## Al1 Bi2 Cs1 Rb2 (#72)
r²SCAN+rVV10 results
principal EFG component V_zz at the Bi site: -41.5 ×10²¹ V/m²
electric field gradient asymmetry η at the bismuth nucleus: 0.33
Bi quadrupolar coupling constant C_Q (absolute value): 423 MHz
highest zero-field quadrupole resonance frequency of the Bi nuclei: 69.9 MHz

## Er1 H3 O3 (#176)
r²SCAN shifted to the HSE06 gap results
remark: 4f levels left out
direct absorption onset at α = 1 μm⁻¹: 5.57 eV
computed absorption threshold measured from the band-gap energy: 0.06 eV
direct absorption onset at α = 10 μm⁻¹: 6.62 eV
coefficient of direct absorption for 589 nm light: 0.00 per μm
η_max of an ideal 0.5 μm thick solar cell (direct transitions only): 0.0 %

## Be1 Se2 Zn1 (#33), p-type transport
r²SCAN + spin-orbit coupling results
Seebeck coefficient (1e+18 cm⁻³ doping, 300 K): 454 uV/K
Seebeck coefficient (1e+19 cm⁻³ doping, 300 K): 266 uV/K
Seebeck coefficient (1e+20 cm⁻³ doping, 300 K): 127 uV/K
Seebeck coefficient (1e+21 cm⁻³ doping, 300 K): 38 uV/K

## Hf2TiIrAu2Al3 (Amm2)
r2SCAN results
shortest Au–Al bond length: 2.56 Å
shortest Ir–Al bond length: 2.58 Å
shortest Ti–Ir bond length: 2.64 Å
shortest Hf–Ir bond length: 2.75 Å

## Au3 Sc4 Zn1 (#166)
r2SCAN results
remark: metallic, and in good metals electrons carry most of the heat
Pugh ratio (K/G): 2.53
longitudinal sound velocity: 4.23 km s⁻¹
transverse sound velocity: 2.15 km s⁻¹
average sound velocity: 2.41 km s⁻¹
characteristic Debye temperature Θ: 268 K
minimum lattice thermal conductivity κ_min: 0.66 W m-1 K-1

## rock-salt BaTe (#225), (100) surface
the study of adsorption in HSE06+D4 (starting from r²SCAN+rVV10's structures) results
O adsorption energy (HSE06+D4): 1.50 eV
S adsorption energy (HSE06+D4): 0.17 eV
difference in adsorption energies ΔE_ads(O) − ΔE_ads(S) from D4-corrected HSE06: 1.33 eV

## Ba1 O5 Se2 (#14), free carriers (electrons)
r²SCAN + spin-orbit coupling results
Seebeck coefficient (1e+18 cm⁻³ doping, 600 K): -743 uV/K
Seebeck coefficient (1e+19 cm⁻³ doping, 600 K): -545 uV/K
Seebeck coefficient (1e+20 cm⁻³ doping, 600 K): -346 uV/K
Seebeck coefficient (1e+21 cm⁻³ doping, 600 K): -151 uV/K

## Al1 Ga2 N3 (#119), [110] axis strained uniaxially by -1.6%
PBEsol results
frequency of the lowest Γ-point optical mode (negative values denote imaginary frequencies): 171.5 1/cm
average lattice thermal conductivity at 300 K: 117.0 W m-1 K-1
phonon thermal conductivity perpendicular to the c-axis at 300 K: 134.0 W m-1 K-1
κ_l,avg (300 K, no isotope scattering): 127.8 W m-1 K-1

## O2 Se1 (#15)
HSEsol results
computed energy band gap: 3.50 eV

## Ag3 Au4 Pt1 (#139)
r2SCAN results
unscreened Drude ħω_p: 6.99 eV
Q_LSP (−ε′/ε″) at 633 nm: 0.89
solar absorptance of an opaque sample: 28 %
visible light transmittance of a 10 nm film: 38 %
width of the hyperbolic frequency range: 0.00 eV
average interband ε₂ between 800 and 2500 nm: 18

## ZnTe (P63mc), Te vacancy, site 2b at 1/3 2/3 0.84, in the growth that favours it most
r²SCAN+rVV10 with HSE06 band edges results
remark: further charges may be stable
defect formation energy at the valence band maximum (q = +2): 0.77 eV
defect formation energy at the valence band maximum (q = +1): 2.04 eV
defect formation energy at the valence band maximum (q = 0): 2.38 eV
defect formation energy at the valence band maximum (q = -1): 4.01 eV
defect formation energy at the valence band maximum (q = -2): 5.33 eV

## Heusler MnCo2Si (#225), (001) plane strained biaxially by +1%
LDA results
net magnetization: 1.25 μB/atom
experiment: unstrained MnCo2Si (Fm-3m): saturation moment per atom 1.27 μB

## Te1 Zr1 (#129)
PET-OMAD-S+D3(BJ) (machine-learned potential) results
remark: without LO-TO splitting
top zone-centre optical mode: 201 1/cm

## Y4N3 (Pm-3m)
r2SCAN results
real part of the dielectric constant at a wavelength of 633 nm: 1.6
absorptive part ε_2 of the complex permittivity for 633 nm light: 7.4

## Ba2HOBr (P3m1)
r²SCAN+rVV10 results
vibrational contribution to the free energy at 50 K: 51 meV per atom
vibrational contribution to the free energy at 100 K: 46 meV per atom
vibrational contribution to the free energy at 200 K: 25 meV per atom
vibrational contribution to the free energy at 298 K: -5 meV per atom
vibrational contribution to the free energy at 600 K: -134 meV per atom
vibrational contribution to the free energy at 1000 K: -362 meV per atom

## phenakite (Be2SiO4)
BLYP results
bulk elastic modulus: 171 GPa
experiment: bulk modulus 201 GPa (phenakite, high-pressure diffraction)